Q: What does r²SCAN+rVV10 give for the ZnTiO₃(101̄4)/Y₂O₃(110) interface?
A: The interface separation energy is 1.61 J/m², the shortest nearest-neighbor distance across the interface is 1.90 angstrom and the interfacial dipole energy is 1.92 eV.

Q: What does r²SCAN+rVV10 give for Fr2TaSCl5 (I4mm)?
A: The mean Bader charge on francium atoms is 0.89 e, the mean Bader charge on tantalum atoms is 2.44 e, the mean Bader charge on sulfur atoms is -0.85 e and the mean Bader charge on chlorine atoms is -0.67 e.